First-principles data

crystal  space group  method  result
Ti6C2N  P42/mnm  r2SCAN meta-GGA  second-order elastic constant C11 333 GPa; second-order elastic constant C12 153 GPa; second-order elastic constant C13 107 GPa; second-order elastic constant C33 415 GPa; second-order elastic constant C44 119 GPa; second-order elastic constant C66 151 GPa
Mn3CrO6  #1  r2SCAN+U  second-order elastic constant C11 331 GPa; second-order elastic constant C12 156 GPa; second-order elastic constant C13 133 GPa; second-order elastic constant C22 298 GPa; second-order elastic constant C23 128 GPa; second-order elastic constant C33 285 GPa
CsLuZnS3  Cmcm  r2SCAN+rVV10  second-order elastic constant C44 14.3 GPa; second-order elastic constant C55 31.7 GPa; second-order elastic constant C66 19.0 GPa
CaAg2F4  #65  r2SCAN meta-GGA  second-order elastic constant C11 38.5 GPa; second-order elastic constant C12 27.9 GPa; second-order elastic constant C13 47.0 GPa; second-order elastic constant C22 62.9 GPa; second-order elastic constant C23 37.7 GPa; second-order elastic constant C33 95.5 GPa
Pd4Ga3  #148  r2SCAN meta-GGA  second-order elastic constant C11 225 GPa; second-order elastic constant C12 130 GPa; second-order elastic constant C13 102 GPa; second-order elastic constant C33 231 GPa; second-order elastic constant C44 21.8 GPa; second-order elastic constant C14 -2.1 GPa
Mg4In2Sn3  #2  r2SCAN meta-GGA  second-order elastic constant C24 0.7 GPa; second-order elastic constant C25 -0.6 GPa; second-order elastic constant C26 0.8 GPa; second-order elastic constant C34 -0.8 GPa; second-order elastic constant C35 0.7 GPa; second-order elastic constant C36 -0.4 GPa
BaRh5P2  Immm  r2SCAN meta-GGA  second-order elastic constant C11 221 GPa; second-order elastic constant C12 115 GPa; second-order elastic constant C13 108 GPa; second-order elastic constant C22 281 GPa; second-order elastic constant C23 101 GPa; second-order elastic constant C33 186 GPa
AgAlGeO4  #82  r2SCAN meta-GGA  second-order elastic constant C11 115 GPa; second-order elastic constant C12 56.8 GPa; second-order elastic constant C13 67.0 GPa; second-order elastic constant C33 94.8 GPa; second-order elastic constant C44 29.7 GPa; second-order elastic constant C66 30.3 GPa
LaRhSi  #198  r2SCAN meta-GGA  second-order elastic constant C11 122 GPa; second-order elastic constant C12 98.3 GPa; second-order elastic constant C44 26.6 GPa
LaCuS2  #14  r2SCAN meta-GGA  second-order elastic constant C46 -4.4 GPa
ScTiGa2  P4/mmm  r2SCAN meta-GGA  second-order elastic constant C11 147 GPa; second-order elastic constant C12 75.4 GPa; second-order elastic constant C13 77.1 GPa; second-order elastic constant C33 164 GPa; second-order elastic constant C44 93.9 GPa; second-order elastic constant C66 61.5 GPa
RuPt  P4/nmm  r2SCAN meta-GGA  second-order elastic constant C11 594 GPa; second-order elastic constant C12 114 GPa; second-order elastic constant C13 203 GPa; second-order elastic constant C33 457 GPa; second-order elastic constant C44 130 GPa; second-order elastic constant C66 119 GPa